Calculated properties

Task: estimate the r²SCAN, against HSE06's band edges result for a Mn atom occupying a Mo lattice site (Mn_{Mo}) in Zn2Mo3O8 (space group P63mc).
Answer: donor transition level below the conduction band minimum 1.87 eV, acceptor energy level E_A measured from the top of the valence band 2.33 eV, defect luminescence band maximum 1.24 eV and classical capture barrier 0.60 eV

Task: estimate the r²SCAN, against HSE06's band edges result for a K atom occupying a Ba lattice site (K_{Ba}) in Ba2ErBiO6 (space group C2/m) (remark: 4f levels left out).
Answer: donor transition level below the conduction band minimum 2.98 eV, distance of the deepest charge transition level from the closer band edge 0.69 eV and acceptor energy level E_A measured from the top of the valence band 0.69 eV